PBEsol+DMFT run on Zr2CoNiSi2 (R-3m) finished: γ = 9.900 mJ/(mol K²)
PBEsol+DMFT run on bcc Cr finished: γ = 1.867 mJ/(mol K²); vs observed: Sommerfeld coefficient = 1.4 mJ/(mol K²) (bcc)
PBEsol+DMFT run on tetragonal Ti2FeCo9 (No. 123) finished: γ = 76.27 mJ/(mol K²)
PBEsol+DMFT run on tetragonal Sc3TiCu4 (No. 123) finished: γ = 26.672 mJ/(mol K²)
PBEsol+DMFT run on Co3Pt (I4/mmm), -4.5% uniaxial strain along [001] finished: γ = 59.84 mJ/(mol K²)
PBEsol+DMFT run on orthorhombic Be3MoN3 (No. 63) finished: γ = 7.420 mJ/(mol K²)
PBEsol+DMFT run on rhombohedral Nb2Mn3Si (No. 166) finished: γ = 60.18 mJ/(mol K²)
PBEsol+DMFT run on tetragonal Ta8CoPd3 (No. 123) finished: γ = 28.07 mJ/(mol K²)
PBEsol+DMFT run on rhombohedral Lu3RhO (No. 167) finished: γ = 11.715 mJ/(mol K²)
PBEsol+DMFT run on orthorhombic Sr2Ru2NiIrAs4 (No. 21) finished: γ = 18.64 mJ/(mol K²)
PBEsol+DMFT run on YCoAl5 (P4/mmm), +2% uniaxial strain along [100] finished: γ = 4.774 mJ/(mol K²)
PBEsol+DMFT run on TiVGe (I4/mmm) finished: γ = 4.908 mJ/(mol K²)
PBEsol+DMFT run on orthorhombic PdPtS4 (No. 43) finished: γ = 8.076 mJ/(mol K²)
PBEsol+DMFT run on orthorhombic Ba3Cu2O5 (No. 71) finished: γ = 5.93 mJ/(mol K²)
PBEsol+DMFT run on orthorhombic WRh2Co (010) surface (No. 40), 9.2 Å film finished: γ = 18.264 mJ/(mol K²)
PBEsol+DMFT run on PdNi2Al (P4/mmm) finished: γ = 22.424 mJ/(mol K²)
PBEsol+DMFT run on tetragonal CaZrCo2 (No. 123) finished: γ = 13.352 mJ/(mol K²)
PBEsol+DMFT run on Ag4Co3IrTe8 (R-3m) finished: γ = 16.58 mJ/(mol K²)
PBEsol+DMFT run on orthorhombic VW3CN3 (No. 38) finished: γ = 8.640 mJ/(mol K²)
PBEsol+DMFT run on hexagonal Mo2Ga2C (No. 194) finished: γ = 4.860 mJ/(mol K²)
PBEsol+DMFT run on cubic ScCo4Zn (No. 216), +3% uniaxial strain along [111] finished: γ = 68.46 mJ/(mol K²)
PBEsol+DMFT run on Ir3RuCu2 (P4mm), on the lattice of Ir3NiCu2 finished: γ = 10.080 mJ/(mol K²)
PBEsol+DMFT run on rhombohedral Pd3TeS4Se (No. 146) finished: γ = 9.036 mJ/(mol K²)
PBEsol+DMFT run on orthorhombic Zr2Co2Ag (No. 71), -0.75% biaxial strain in the (001) plane finished: γ = 12.880 mJ/(mol K²)